Computed values

Co2SbTe (space group P-6m2) was studied in r²SCAN+rVV10, where its cell volume V (Z = 1) equals 71.92 Å³ and its volume per atom equals 17.98 Å³.

Within SevenNet-0 (machine-learned potential), mercuric sulfate (space group F-43m) is found to have a cell volume V of 645.3 Å³, a number of formula units Z of 4 and a volume per atom of 26.89 Å³.

Within SevenNet-l3i5 (machine-learned potential), the platinum oxide Pt3O8 (space group R-3) is found to have a unit cell volume (hexagonal axes) of 376.9 Å³ and a number of atoms in the cell of 33.

Within WC, TiGeP2O (space group Cc) (remark: doubtful: this method may have relaxed the cell to another structure than the given one) is found to have a unit cell volume of 377.1 Å³ and a number of atoms in the cell of 20.

Within MACE-MPA-0 (machine-learned potential), YZrSbO6 (space group P312) is found to have a volume of the unit cell of 123.8 Å³, a number of atoms in the cell of 9 and a volume per atom of 13.75 Å³.

Within DFT (r2SCAN), CsWSbO6 (space group Ima2) is found to have a unit cell volume of 550.8 Å³, a number of atoms in the cell of 36 and a volume per atom of 15.30 Å³.

the barium tin zirconium oxide BaSnZr2O6 (space group I-42m) was studied in DFT-PBEsol, where its volume of the unit cell (20 atoms) equals 282.0 Å³.

the niobium molybdenum tungsten selenide Nb2MoWSe10 (space group P-4m2) was studied in DFT-PBEsol, where its conventional cell volume equals 390.6 Å³ and its number of atoms in the cell equals 14.

the thallium mercury chloride TlHgCl3 (space group Pnma) was studied in HSE06+D3, where its unit cell volume equals 555.0 Å³, its number of formula units Z equals 4 and its volume per atom equals 27.75 Å³.

WNi4 (space group I4/m) was studied in BEEF-vdW, where its volume of the unit cell equals 118.6 Å³ and its number of formula units Z equals 2.

Na3Ba2CaP2Sb (space group Amm2) was studied in AM05, where its unit cell volume equals 503.2 Å³, its number of formula units Z equals 2 and its volume per atom equals 27.95 Å³.

Within PET-OMat-S (machine-learned potential), Ca6Sc2N2Bi3Sb (space group C2) is found to have a cell volume V of 707.8 Å³ and a number of atoms in the cell of 28.